[PBEsol] Cu4O3 (space group I41/amd) (remark: doubtful): cell volume V = 328.6 Å³, number of formula units Z = 4
[r2SCAN] polonium(IV) oxide (space group Fm-3m, cubic): cell volume (12 atoms) = 162.5 Å³, volume per atom = 13.54 Å³
[PBE] LiMgSn (space group P-6m2): unit-cell volume = 70.29 Å³, number of atoms in the cell = 3
[r2SCAN+SOC] hafnium vanadium nitride (HfVN2) (space group P-6m2, hexagonal): unit cell volume (4 atoms) = 47.87 Å³
[GFN1-xTB (tight binding)] rock salt boron monophosphide: unit cell volume (8 atoms) = 84.59 Å³
[PBEsol] Ti3Mn6Al2Ge2 (space group R-3m): unit cell volume (hexagonal axes, 39 atoms) = 483.6 Å³
[LDA] CdZnTeSe (space group R3m, rhombohedral): unit cell volume (hexagonal axes) = 328.9 Å³, number of atoms in the cell = 12, volume per atom = 27.41 Å³
[optB86b-vdW] Si(BO3)Cl (space group R3, rhombohedral): unit cell volume (hexagonal axes, Z = 3) = 310.7 Å³